{"compound": "AgAu5Se3", "space_group": "P63/mcm", "method": "r²SCAN+rVV10", "net magnetic moment [μB/formula unit]": 0.00}
{"compound": "RbAg2CrCl8", "space_group": "#2", "method": "r²SCAN+U+rVV10", "total magnetic moment [μB/formula unit]": 0.00}
{"compound": "CaLaPd6B", "space_group": "#216", "method": "r2SCAN", "magnetic moment [μB/formula unit]": 0.00}
{"compound": "LiCa3RuO6", "space_group": "R-3c", "method": "r2SCAN", "net moment [μB/formula unit]": 0.00}
{"compound": "YScPd", "space_group": "Pnma", "method": "PBEsol", "total magnetic moment per formula unit [μB]": 0.00}
{"compound": "SrBiSnI4", "space_group": "#166", "method": "r²SCAN+rVV10", "net magnetic moment [μB/formula unit]": 0.00}
{"compound": "NbV", "space_group": "#221", "method": "PBE", "remark": "doubtful", "total spin moment [μB per formula unit]": 0.36}
{"compound": "KTa7V2C9", "space_group": "#123", "method": "r2SCAN", "total magnetic moment [μB/formula unit]": 0.00}
{"compound": "Rb2MoBr6", "space_group": "#139", "method": "r²SCAN+rVV10", "net moment [μB/formula unit]": 0.00}
{"compound": "Cs2BeSiS4", "space_group": "#5", "method": "PBE", "net magnetic moment [μB/formula unit]": 0.00}
{"compound": "TaMnGe4", "space_group": "#12", "method": "PBEsol", "remark": "another spin order may be lower", "total magnetic moment per formula unit [μB]": 1.05}
{"compound": "IrTaNbO7", "space_group": "#1", "method": "r²SCAN+rVV10", "net magnetic moment [μB/formula unit]": 0.00}
{"compound": "Be7C2N2", "space_group": "#227", "method": "r2SCAN", "net magnetic moment [μB/formula unit]": 0.00}
{"compound": "WMnFeB2", "space_group": "Cmmm", "method": "r2SCAN", "total magnetic moment [μB/formula unit]": 0.00}
{"compound": "Sr2ScRuO6", "space_group": "#225", "method": "mBEEF", "remark": "not the ground state", "total magnetic moment per formula unit [μB]": 3.0}
{"compound": "Sm2GeSi", "space_group": "#38", "method": "r2SCAN", "remark": "4f moments left out", "net moment per formula unit [μB]": 0.00}
{"compound": "MoBr4", "space_group": "C2/m", "method": "HISS", "remark": "another spin order may be lower", "magnetic moment [μB/formula unit]": 1.0}
{"compound": "RbScSe2", "space_group": "#166", "method": "r²SCAN+rVV10", "total spin moment [μB/formula unit]": 0.00}
{"compound": "KSnO2", "space_group": "#2", "method": "r2SCAN", "magnetic moment [μB per formula unit]": 0.00}
{"compound": "Sr2EuMgSi2O8", "space_group": "#2", "method": "r2SCAN", "remark": "the magnetic order is undecided", "total spin moment per formula unit [μB]": 7.0}
{"compound": "HfCuSb2", "space_group": "#122", "method": "HSE06+D3", "magnetic moment [μB per formula unit]": 0.00}
{"compound": "TaCo3", "space_group": "#139", "method": "PW91", "total magnetic moment [μB/formula unit]": 1.95}
{"compound": "Sc2SiTe", "space_group": "#166", "method": "r2SCAN", "magnetic moment per formula unit [μB]": 0.00}
{"compound": "CdBrF", "space_group": "#74", "method": "r2SCAN", "total spin moment [μB per formula unit]": 0.00}
{"compound": "NiZnSi", "space_group": "#129", "method": "r2SCAN", "net moment per formula unit [μB]": 0.00}
{"compound": "SeO4", "space_group": "C2/c", "method": "rVV10+SOC", "remark": "not the ground state", "total magnetic moment [μB/formula unit]": 2.0}
{"compound": "La2ZnGa3", "space_group": "#69", "method": "r2SCAN", "net moment [μB/formula unit]": 0.34}
{"compound": "NaBi(IO3)4", "space_group": "#18", "method": "r²SCAN+rVV10", "net moment [μB/formula unit]": 0.00}
{"compound": "Fe5Co", "space_group": "P-1", "method": "r2SCAN", "net magnetisation [μB per formula unit]": 15.03}
{"compound": "Cs4Te", "space_group": "Pm-3m", "method": "PBE", "net magnetic moment per f.u. [Bohr magnetons]": 0.00}
{"compound": "Zr6CoAs2", "space_group": "#189", "method": "r2SCAN", "net moment [μB/formula unit]": 0.00}
{"compound": "PmTaBr8", "space_group": "#123", "method": "r²SCAN+rVV10", "remark": "4f moments left out", "net magnetic moment [μB/formula unit]": 0.00}